Calculated properties

Sr2CdWO6 (Imm2); DFT (PBEsol); cell volume V (Z = 2) 277.8 Å³; volume per atom 13.89 Å³
Fe3Si (P4/mmm); r2SCAN meta-GGA; cell volume V (4 atoms) 45.92 Å³
alpha-HfNI; rev-vdW-DF2; cell volume V 143.2 Å³; number of formula units Z 2; volume per atom 23.87 Å³
Na3As-type Na3P; DFT (PBEsol); cell volume V 184.4 Å³; number of formula units Z 2
CdZnSe2 (P-4m2); SevenNet-l3i5+D3(BJ) (machine-learned potential); cell volume V 102.4 Å³; number of formula units Z 1; volume per atom 25.59 Å³
HgS (C2); rVV10; cell volume V (12 atoms) 300.8 Å³; volume per atom 25.07 Å³
RbUO3 (Pm-3m); r2SCAN+U; cell volume V 81.55 Å³; number of formula units Z 1; volume per atom 16.31 Å³
Ga4NAs2Sb (R3m); DFT (PBEsol); cell volume V (hexagonal axes, 24 atoms) 507.5 Å³; volume per atom 21.15 Å³
Pd2BiTe (P-6m2); r2SCAN+rVV10; cell volume V (4 atoms) 87.44 Å³
NHCl4 (P-1); r2SCAN+D4; cell volume V (12 atoms) 245.4 Å³
CrHfTaC3 (Imm2); r2SCAN meta-GGA; cell volume V (12 atoms) 132.8 Å³
YInTi2O7 (Imma); r2SCAN+rVV10; cell volume V (Z = 4) 500.2 Å³
SnHg2MgTe4 (I-4); r2SCAN meta-GGA; cell volume V 602.5 Å³; number of formula units Z 2
Ca2CoO3Br (P4/nmm); rVV10; cell volume V 210.3 Å³; number of atoms in the cell 14
RuNi3Ge2Si2 (Pm); DFT (PBE); cell volume V 107.8 Å³; number of atoms in the cell 8; volume per atom 13.47 Å³
Ru2MnIn (Fm-3m); r2SCAN meta-GGA; cell volume V 238.4 Å³; number of formula units Z 4